Task: estimate the r²SCAN+U result for BaNi(SeO$_3$)$_2$ (space group C2/c).
Answer: phonon free energy F$_{ph}$(50 K) 62 meV atom⁻¹, phonon free energy F$_{ph}$(100 K) 59 meV atom⁻¹, phonon free energy F$_{ph}$(200 K) 45 meV atom⁻¹, phonon free energy F$_{ph}$(298 K) 23 meV atom⁻¹, phonon free energy F$_{ph}$(600 K) -81 meV atom⁻¹ and phonon free energy F$_{ph}$(1000 K) -274 meV atom⁻¹